cesium strontium chromium oxide (CsSrCrO4) [No. 11] / HSE06 hybrid DFT / sizes of the largest moments within atomic spheres (Cr): 0.77 μB
Tl2GeAs2Te6 [No. 147] / r2SCAN+rVV10 / field gradient Vzz (Tl): 1.54 ×10²¹ V/m² / field gradient's asymmetry (Tl): 0.00 / field gradient Vzz (Ge): 0.04 ×10²¹ V/m²
Hf14ZrTaO32 [P1], (001) surface / r2SCAN meta-GGA / surface energy: 1.61 J/m²
La-Fe compound La2Fe3 [No. 164], manganese incorporated on the iron sublattice (6-fold site), 1 in 18 / PET-OMat-S (machine-learned potential) (remark: doubtful: it relaxed to a cell whose proportions differ from the given one's by over 8%) / substitution energy: 0.13 eV
scandium sesquisulfide [No. 167], -0.8% biaxial strain in the (11-20) plane / MACE-MPA-0 (machine-learned potential) / volume: 21.1 Å³ per atom
Ti-Zn-In compound Ti2ZnIn [No. 123] / r2SCAN meta-GGA / unscreened plasma energy of free electrons: 3.48 eV / least unscreened plasma energy over polarisations: 2.07 eV / lowest plasmon: 14.22 eV / sunlight absorbed by an opaque piece: 46 % / daylight through a 10 nm film: 25 % / width of hyperbolic range: 0.00 eV
AlB2-type ScZn2, -3% biaxial strain in the (0001) plane / r2SCAN meta-GGA / strain normal to the (0001) plane: 2.380 %
TiCoPdGa [F-43m] / r2SCAN meta-GGA / largest spin moment within a sphere: 1.67 μB
lanthanum manganese titanium oxide (La2MnTiO6) [No. 14] / r2SCAN+U / electron effective mass: 4.40 electron masses
Pt-In compound PtIn6 [No. 123], cobalt incorporated on the platinum sublattice, 1 in 4 / PBEsol+DMFT / largest lasting moment of a d shell in the paramagnet: 0.352 μB / largest instantaneous moment of a d shell: 1.424 μB
amorphous Sn40In36Si24 oxide / r2SCAN+rVV10 (remark: a learned potential made the glass) / harmonic heat capacity (100 K): 0.172 J/(g K) / harmonic heat capacity (150 K): 0.255 J/(g K) / harmonic heat capacity (200 K): 0.320 J/(g K) / harmonic heat capacity (250 K): 0.370 J/(g K) / harmonic heat capacity (300 K): 0.408 J/(g K) / harmonic heat capacity (400 K): 0.460 J/(g K)
GaAlN2 [P3m1] / HSE06 hybrid DFT / calculated least direct gap: 4.25 eV